First-principles data

- Pd5Ag2Au2 (P-1, triclinic): r2SCAN meta-GGA N(EF) with SOC 0.70 per eV per atom
- Ca2MgPt3Al4 (P-4m2, tetragonal): r2SCAN meta-GGA N(EF) with SOC 0.46 per eV per atom, binding energy per atom relative to free atoms (SOC included) 4.43 eV/atom
- Ir2ZnSn2 (Immm, orthorhombic): r2SCAN meta-GGA N(EF) with SOC 0.39 per eV per atom
- Ni2Ir (Cm, monoclinic): r2SCAN meta-GGA N(EF) with SOC 1.19 per eV per atom, binding energy per atom relative to free atoms (SOC included) 5.14 eV/atom
- Mg3Ir4Al (P4/mmm): r2SCAN meta-GGA N(EF) with SOC 0.53 per eV per atom, binding energy per atom relative to free atoms (SOC included) 4.79 eV/atom
- CaLa2YIr (P4/mmm): r2SCAN meta-GGA N(EF) with SOC 1.34 per eV per atom, binding energy per atom relative to free atoms (SOC included) 4.41 eV/atom
- Zr4Sn (Imma): r2SCAN meta-GGA N(EF) with SOC 0.88 per eV per atom
- Fe4NiPt3 (C2/m, monoclinic): r2SCAN meta-GGA N(EF) with SOC 0.54 per eV per atom, binding energy per atom relative to free atoms (SOC included) 5.08 eV/atom